NbSCl [P-3m1] was studied in HSE06+D3, where its total spin moment equals 0.00 μB per formula unit.

InBiO3 [P21] was studied in r2SCAN+rVV10, where its total spin moment equals 0.00 μB per formula unit.